- KCuF4 (Pnma): r²SCAN+rVV10 D<sub>calc</sub> 3.55 g/cm³, decomposition energy ΔE<sub>d</sub> (compound minus competing phases) -16 meV per atom, energy of cohesion 3.67 eV atom⁻¹
- Pt<sub>2</sub>ReRu<sub>3</sub> (P-62m): PBE calculated band-gap energy 0.00 eV
- RbScSi (P4/nmm): HSE06 calculated band-gap energy 1.31 eV
- Be<sub>2</sub>CaN<sub>2</sub> (I4/mcm): HSE06 calculated band-gap energy 3.68 eV
- HfCoNiSi2 (I-4m2), neutral Co vacancy, 25-atom cell, from the pure elements: PBEsol formation energy E<sub>f</sub> 1.16 eV
- GeH2Br2 (C2/c): rev-vdW-DF2 D<sub>calc</sub> 3.15 g/cm³
- Bi<sub>2</sub>CdTe<sub>4</sub> (R-3m): r²SCAN+rVV10 V/N 32.9 Å^3/atom
- CrB-type calcium monosilicide (Cmcm): PBEsol (remark: doubtful) avg. Fermi velocity v<sub>F</sub> 3.463 10⁵ m/s